formula & space group & method & result \\
\hline
G-phase Co$_{16}$Hf$_6$Si$_7$ & - & r²SCAN & cell volume V (116 atoms) 1443 Å³ \\
RbTlBr3 & C2/m & r²SCAN & cell volume V (20 atoms) 691.2 Å³ \\
MgHg5S5Se & Cm & GGA-PBEsol & cell volume V (Z = 2) 610.3 Å³ \\
yttrium hexaboride (YB$_6$) & Pm$\bar{3}$m & PBE+D3 & cell volume V 67.27 Å³; number of atoms in the cell 7; volume per atom 9.610 Å³ \\
ordered Zr$_{0.5}$Ti$_{0.5}$PtSi & R3m & r²SCAN & cell volume V (hexagonal axes, 18 atoms) 322.9 Å³ \\
Ag$_4$PdY & F$\bar{4}$3m & MACE-MPA-0 (machine-learned potential) & cell volume V 467.8 Å³; number of formula units Z 4 \\
C$_7$Hf$_4$NbTa$_2$ & C2/m & PET-MAD-S 1.6 (machine-learned potential) & cell volume V 330.8 Å³; number of formula units Z 2 \\
Co$_2$GeLi & Fm$\bar{3}$m & GGA-PBEsol & cell volume V 168.6 Å³; number of formula units Z 4 \\
Mg3SSeTe & Cm & r²SCAN & cell volume V (12 atoms) 326.6 Å³; volume per atom 27.22 Å³ \\
Li2IBr & P3m1 & r2SCAN+rVV10 & cell volume V 112.8 Å³; number of atoms in the cell 4 \\
lutetium orthoniobate (LuNbO$_4$) & C2/m & HSE & cell volume V 354.3 Å³; number of atoms in the cell 24 \\
CCaRu$_2$Si & Cmcm & r²SCAN & cell volume V (Z = 4) 302.0 Å³ \\
InNiSn & F-43m & r²SCAN & cell volume V (12 atoms) 234.6 Å³ \\
FeGa$_4$Ge$_2$Sc$_2$ & I4/mmm & GGA-PBEsol & cell volume V 300.4 Å³; number of atoms in the cell 18 \\
Ag$_2$Bi$_2$CsRb$_3$ & Pm & optB88-vdW & cell volume V 320.2 Å³; number of formula units Z 1; volume per atom 40.02 Å³ \\
CsN$_3$Zr$_2$ & I4/mmm & HSEsol & cell volume V 192.2 Å³; number of atoms in the cell 12 \\
zinc blende ZnS & F$\bar{4}$3m & r²SCAN & cell volume V 156.3 Å³; number of atoms in the cell 8; volume per atom 19.54 Å³ \\
CuGaSeS & Cc & PET-OMat-S (machine-learned potential) & cell volume V 332.4 Å³; number of atoms in the cell 16 \\
SiGe2N4 & Fd-3m & PET-MAD-S 1.6 (machine-learned potential) & cell volume V (56 atoms) 521.0 Å³; volume per atom 9.303 Å³ \\
Fe$_2$Mg$_2$O$_9$Tc$_2$ & P$\bar{3}$c1 & HSE & cell volume V (30 atoms) 310.5 Å³; volume per atom 10.35 Å³ \\
Au$_4$Ga$_2$Mg$_3$ & C2/m & r²SCAN & cell volume V (18 atoms) 322.7 Å³; volume per atom 17.93 Å³ \\
C15 Laves phase BaPd$_2$ & Fd$\bar{3}$m & GGA-PBEsol & cell volume V 492.9 Å³; number of formula units Z 8 \\
HgIn2Te4 & I-42m & LAK & cell volume V 538.3 Å³; number of atoms in the cell 14 \\
O$_7$Tm$_2$V$_2$ & P2$_1$ & r2SCAN+U & cell volume V (Z = 4) 486.2 Å³ \\